DFT results

According to r2SCAN+rVV10 with HSE06 band edges, ZrSe2 on Mo0.75W0.25Se2 has a conduction band offset ΔEc (positive if lower in Mo₀.₇₅W₀.₂₅Se₂) of -1.131 eV.

At the r2SCAN+rVV10 with HSE06 band edges level, phosphorene/MoSe₂ bilayer shows a conduction band offset ΔEc (positive if lower in MoSe₂) of -0.00525 eV.

According to r2SCAN+rVV10 with HSE06 band edges, antimonene/BiOBr bilayer (remark: unreliable, as it has next to no gap) has a conduction band offset ΔEc (positive if lower in BiOBr) of 1.409 eV.

According to r2SCAN+rVV10 with HSE06 band edges, PtS2 on HfS2 has a conduction band offset ΔEc (positive if lower in HfS₂) of 0.580 eV.

According to r2SCAN+rVV10 with HSE06 band edges, ZrSeS/MoSeS bilayer has a conduction band offset ΔEc (positive if lower in MoSeS) of -0.502 eV.

At the r2SCAN+rVV10 with HSE06 band edges level, MoSSe on GeH shows a conduction band offset ΔEc (positive if lower in GeH) of -0.488 eV.

According to r2SCAN+rVV10 with HSE06 band edges, MoTeSe/Mo₀.₅W₀.₅Se₂ bilayer has a conduction band offset ΔEc (positive if lower in Mo₀.₅W₀.₅Se₂) of -0.480 eV.

At the r2SCAN+rVV10 with HSE06 band edges level, SnS/GaSe bilayer shows a conduction band offset ΔEc (positive if lower in GaSe) of 0.414 eV.

At the r2SCAN+rVV10 with HSE06 band edges level, MoTe₂/SnSe₂ bilayer (remark: unreliable, as it has next to no gap) shows a conduction band offset ΔEc (positive if lower in SnSe₂) of 1.147 eV.

At the r2SCAN+rVV10 with HSE06 band edges level, PtTeSe/Mo₀.₂₅W₀.₇₅Se₂ bilayer shows a conduction band offset ΔEc (positive if lower in Mo₀.₂₅W₀.₇₅Se₂) of -0.868 eV.

According to r2SCAN+rVV10 with HSE06 band edges, PtSTe/InSe bilayer has a conduction band offset ΔEc (positive if lower in InSe) of 0.287 eV.

At the r2SCAN+rVV10 with HSE06 band edges level, PbO/TiNBr bilayer (remark: unreliable, as it has next to no gap) shows a conduction band offset ΔEc (positive if lower in TiNBr) of 2.64 eV.

At the r2SCAN+rVV10 with HSE06 band edges level, WTeS/MoTe₂ bilayer shows a conduction band offset ΔEc (positive if lower in MoTe₂) of -0.586 eV.

At the r2SCAN+rVV10 with HSE06 band edges level, MoSTe on Mo0.75W0.25S2 shows a conduction band offset ΔEc (positive if lower in Mo₀.₇₅W₀.₂₅S₂) of 0.771 eV.